Computed values

Task: estimate the GFN1-xTB (tight binding) result for monoclinic SnGe4Si7 (Cm, no. 8).
Answer: volume 24 Å³ per atom

Task: estimate the r²SCANh result for orthorhombic V2SiO5 (Fddd, no. 70).
Answer: calculated least direct gap 2.26 eV, density 3.92 g/cm³ and energy above competing phases -14 meV/atom

Q: What does r²SCAN + SOC give for tetragonal Ta4Fe3 (I4/mmm, no. 139)?
A: The magnetic anisotropy constant is -2.69 MJ/m³, the magnetic anisotropy energy is -0.59 meV per magnetic atom and the spin magnetisation is 0.44 T.

Task: estimate the DFT-r2SCAN result for orthorhombic Zr2Ir3Pt3 (Pmmm, no. 47).
Answer: elastic constant (C44) 176 GPa, elastic constant (C55) 169 GPa and elastic constant (C66) 176 GPa

Task: estimate the DFT-r2SCAN result for cubic ZrCoNiSn (F-43m, no. 216).
Answer: interband ε2 (3 eV) 16 and interband ε2 (5 eV) 12

Q: What does DFT-PBEsol give for cubic BaAlZn2 (Fm-3m, no. 225) (remark: doubtful)?
A: The density of states within about 0.2 eV of the Fermi level is 0.361 states/eV per atom.

Task: estimate the MN15-L result for trigonal CsRbLiRhBr6 (P3m1, no. 156) (remark: doubtful).
Answer: hole mass (harmonic mean over directions) 2.878 m_e

Task: estimate the DFT-r2SCAN result for monoclinic K2Sb(CO3)(PO4) (P21/m, no. 11).
Answer: formation energy -2.0 eV per atom

Q: What does DFT-r2SCAN give for orthorhombic TiTaB3 (Cmcm, no. 63)?
A: The bulk modulus is 279 GPa.

Q: What does r²SCAN+rVV10 give for amorphous Al0.56Hf0.44O1.41N0.21 (remark: a learned potential made the glass)?
A: The density is 6.54 g/cm³.

Task: estimate the DFT-r2SCAN result for rhombohedral In2SnB6O12 (R-3, no. 148).
Answer: density 3.93 g/cm³ and cohesive energy 5.98 eV/atom

Task: estimate the r²SCAN with HSE06 band edges result for Ga-site Mg (Mg_Ga) in monoclinic SrGaTaO5 (C2/c, no. 15).
Answer: zero phonon line (electron capture at charge 0) 4.08 eV, relaxation energy (electron capture at charge 0) 1.56 eV, mean phonon energy (electron capture at charge 0) 51 meV, lower bound on the Huang Rhys factor (electron capture at charge 0) 30.4, classical barrier to nonradiative capture (electron capture at charge 0) 1.02 eV and emission peak if radiative (electron capture at charge 0) 2.52 eV